Simulation summary

crystal & space group & method & optical birefringence at a wavelength of 248 nm based on the HSE06 electronic structure & HSE06 refractive index at 248 nm \\
\hline
Bi$_3$SbO$_7$ & P$\bar{1}$ & DFT-HSE06 & 0.551 & 2.89 \\